First-principles data

| crystal | space group | case | functional | result |
|---|---|---|---|---|
| Zn₃Mg₂Si | #166 | - | DFT (r2SCAN) | elastic stiffness constant C11 114 GPa; elastic stiffness constant C12 52.5 GPa; elastic stiffness constant C13 60.2 GPa; elastic stiffness constant C33 84.9 GPa; elastic stiffness constant C44 19.8 GPa; elastic stiffness constant C14 4.9 GPa |
| CuAg₄Co₃ | #10 | (001) in-plane biaxial strain of +1.5% | PBEsol+DMFT | largest lasting magnetic moment of any d shell in the paramagnetic regime 1.582 μB; maximum instantaneous local moment of a d shell 1.834 μB |
| Rh₅Nb₄As₅ | #82 | - | DFT (r2SCAN) | elastic stiffness constant C16 -13.4 GPa |
| In₇Se₁₀ | #155 | - | r2SCAN+rVV10 | modulus of rigidity (G) 13.4 GPa; tensile modulus 33.3 GPa; Poisson coefficient 0.25; density 5.28 g cm⁻³; bulk modulus 21.3 GPa; universal anisotropic index 0.25 |
| Ca₄PNSe | #63 | hole transport | HSE06 + SOC | S (300 K, doping 1e+18 cm⁻³) 449 μV/K; S (300 K, doping 1e+19 cm⁻³) 263 μV/K; S (300 K, doping 1e+20 cm⁻³) 115 μV/K; S (300 K, doping 1e+21 cm⁻³) 42 μV/K |
| EuPt4B | P6/mmm | - | DFT (r2SCAN) | μ_0M_s 0.79 T; degree of spin polarisation at the Fermi energy 64 % |
| Cu₄Pd₄Ba₃ | #217 | - | DFT (r2SCAN) | reflectivity at 450 nm 48 %; reflectivity at 550 nm 51 %; reflectivity at 633 nm 58 %; reflectivity at 650 nm 58 % |
| MgH₂ | #61 | - | DFT (r2SCAN) | hole eff. mass (a direction) 0.45 mₑ; hole effective mass along the c axis 0.55 mₑ; m*_h,b 13 mₑ |